Calculated properties

antifluorite sodium oxide; evGW0; theoretical energy band gap: 4.92 eV